According to r2SCAN+rVV10, Y$_4$SiAsTe$_2$ (P2/m) has an elastic constant (C46) of 19.3 GPa.
At the r²SCAN level, Ni$_5$Rh$_2$Zn (Fmmm) shows an elastic constant (C11) of 353 GPa, an elastic constant (C12) of 170 GPa, an elastic constant (C13) of 103 GPa, an elastic constant (C22) of 284 GPa, an elastic constant (C23) of 165 GPa and an elastic constant (C33) of 380 GPa.
At the r2SCAN+rVV10 level, TiF4 (C2/c) shows an elastic constant (C44) of 19.1 GPa, an elastic constant (C55) of 19.3 GPa, an elastic constant (C66) of 7.6 GPa, an elastic constant (C15) of -8.1 GPa, an elastic constant (C25) of 0.4 GPa and an elastic constant (C35) of -13.2 GPa.
At the r²SCAN level, Bi(SO$_3$)F (P2$_1$/m) (remark: elastically unstable) shows an elastic constant (C46) of -7.1 GPa.
At the r²SCAN level, SrLa3Ru (Cmmm) shows an elastic constant (C44) of 14.0 GPa, an elastic constant (C55) of 15.1 GPa and an elastic constant (C66) of 11.3 GPa.
According to r²SCAN, AgCu$_2$MnSe$_4$ (I$\bar{4}$2m) has an elastic constant (C11) of 70.8 GPa, an elastic constant (C12) of 57.2 GPa, an elastic constant (C13) of 56.3 GPa, an elastic constant (C33) of 68.9 GPa, an elastic constant (C44) of 14.2 GPa and an elastic constant (C66) of 17.1 GPa.
According to r²SCAN, La2RuCu (Amm2) has an elastic constant (C44) of 15.1 GPa, an elastic constant (C55) of 25.3 GPa and an elastic constant (C66) of 15.0 GPa.
At the r²SCAN level, Sr6ZnIr2O12 (C2/m) shows an elastic constant (C44) of 63.1 GPa, an elastic constant (C55) of 62.7 GPa, an elastic constant (C66) of 77.4 GPa, an elastic constant (C15) of -0.7 GPa, an elastic constant (C25) of -0.9 GPa and an elastic constant (C35) of 1.2 GPa.
According to r2SCAN+rVV10, Au$_2$(SeO$_3$)$_2$(SeO$_4$) (Cmc2$_1$) has an elastic constant (C44) of 6.1 GPa, an elastic constant (C55) of 18.7 GPa and an elastic constant (C66) of 9.3 GPa.
At the r²SCAN level, Cr2Se3 (C2/m) shows an elastic constant (C11) of 116 GPa, an elastic constant (C12) of 42.1 GPa, an elastic constant (C13) of 36.8 GPa, an elastic constant (C22) of 135 GPa, an elastic constant (C23) of 50.1 GPa and an elastic constant (C33) of 146 GPa.
At the r2SCAN+rVV10 level, CsInBr$_3$ (P$\bar{1}$) shows an elastic constant (C11) of 16.4 GPa, an elastic constant (C12) of 8.6 GPa, an elastic constant (C13) of 9.3 GPa, an elastic constant (C22) of 16.4 GPa, an elastic constant (C23) of 8.6 GPa and an elastic constant (C33) of 21.7 GPa.
According to r²SCAN, Zr$_8$Co$_2$C (C2/m) has an elastic constant (C46) of -8.9 GPa.
At the r²SCAN level, LaCuAuSi$_2$ (I$\bar{4}$m2) shows an elastic constant (C11) of 193 GPa, an elastic constant (C12) of 59.6 GPa, an elastic constant (C13) of 85.4 GPa, an elastic constant (C33) of 200 GPa, an elastic constant (C44) of 83.1 GPa and an elastic constant (C66) of 52.0 GPa.
According to r²SCAN, SmAg2Si2 (I4/mmm) has an elastic constant (C11) of 175 GPa, an elastic constant (C12) of 60.6 GPa, an elastic constant (C13) of 73.8 GPa, an elastic constant (C33) of 179 GPa, an elastic constant (C44) of 75.1 GPa and an elastic constant (C66) of 55.3 GPa.
According to r²SCAN, Y$_3$CrB$_7$ (Cmcm) has an elastic constant (C44) of 163 GPa, an elastic constant (C55) of 169 GPa and an elastic constant (C66) of 152 GPa.
According to r²SCAN, ZnGa$_7$Al$_4$ (P$\bar{1}$) has an elastic constant (C45) of 0.6 GPa, an elastic constant (C46) of 0.7 GPa and an elastic constant (C56) of 0.1 GPa.
At the r²SCAN level, CdZnSi2As4 (I-4) shows an elastic constant (C11) of 112 GPa, an elastic constant (C12) of 50.5 GPa, an elastic constant (C13) of 55.4 GPa, an elastic constant (C33) of 103 GPa, an elastic constant (C44) of 54.3 GPa and an elastic constant (C66) of 50.9 GPa.
According to r2SCAN+U+rVV10, MnH10C8O12 (P-1) has an elastic constant (C24) of 15.5 GPa, an elastic constant (C25) of -5.6 GPa, an elastic constant (C26) of -27.0 GPa, an elastic constant (C34) of 16.3 GPa, an elastic constant (C35) of 7.5 GPa and an elastic constant (C36) of -0.3 GPa.
According to r²SCAN, MnPd$_5$P (P4/mmm) has an elastic constant (C11) of 241 GPa, an elastic constant (C12) of 162 GPa, an elastic constant (C13) of 119 GPa, an elastic constant (C33) of 255 GPa, an elastic constant (C44) of 57.3 GPa and an elastic constant (C66) of 107 GPa.
According to r²SCAN, NaMg$_3$Al$_6$Si$_6$O$_{18}$(BO$_3$)$_3$(OH)$_4$ (R3m) has an elastic constant (C11) of 317 GPa, an elastic constant (C12) of 107 GPa, an elastic constant (C13) of 49.2 GPa, an elastic constant (C33) of 176 GPa, an elastic constant (C44) of 60.8 GPa and an elastic constant (C14) of -11.8 GPa.
At the r²SCAN level, 4H-aluminium nitride shows an elastic constant (C11) of 405 GPa, an elastic constant (C12) of 144 GPa, an elastic constant (C13) of 90.6 GPa, an elastic constant (C33) of 434 GPa and an elastic constant (C44) of 118 GPa.
At the r²SCAN level, Sc$_5$Mg$_4$ (I4/mmm) shows an elastic constant (C11) of 111 GPa, an elastic constant (C12) of -2.2 GPa, an elastic constant (C13) of 34.4 GPa, an elastic constant (C33) of 74.4 GPa, an elastic constant (C44) of 42.9 GPa and an elastic constant (C66) of 8.7 GPa.
At the r²SCAN level, BaRhPdGe$_2$ (I$\bar{4}$m2) shows an elastic constant (C11) of 98.6 GPa, an elastic constant (C12) of 28.1 GPa, an elastic constant (C13) of 58.4 GPa, an elastic constant (C33) of 58.7 GPa, an elastic constant (C44) of 35.5 GPa and an elastic constant (C66) of 4.5 GPa.
At the r2SCAN+U level, K$_5$Ti$_3$F$_{14}$ (P4/mnc) shows an elastic constant (C11) of 63.2 GPa, an elastic constant (C12) of 2.1 GPa, an elastic constant (C13) of 24.9 GPa, an elastic constant (C33) of 59.0 GPa, an elastic constant (C44) of 16.1 GPa and an elastic constant (C66) of 14.4 GPa.